According to rSCAN, monoclinic ordered InP0.5As0.5 in Cm has a unit cell volume of 432.5 Å³ and a number of atoms in the cell of 16.

According to DFT (LDA), AlBN2 in Pmc21 has a unit cell volume of 63.08 Å³ and a number of formula units Z of 2.

According to r²SCAN, at 300 K with vibrations, skutterudite cobalt triantimonide has a unit cell volume of 749.1 Å³, a number of atoms in the cell of 32 and a volume per atom of 23.41 Å³.

According to DFT-PBE, trigonal SnZnSeTe in P3m1 has a unit cell volume of 135.7 Å³ and a number of formula units Z of 1.

At the DFT-r2SCAN level, SrPtSe2 in Immm shows a unit cell volume (Z = 2) of 191.8 Å³.

According to DFT-r2SCAN, rhombohedral Cs3La4AgTe8 in R3m has a unit cell volume (hexagonal axes) of 2111 Å³, a number of formula units Z of 3 and a volume per atom of 43.98 Å³.

According to DFT-PBE, B2 LiMg in Pm-3m has a unit cell volume (2 atoms) of 40.40 Å³.

At the DFT-PBEsol level, orthorhombic Co2CuAg3Al4 in Amm2 shows a unit cell volume of 290.7 Å³ and a number of formula units Z of 2.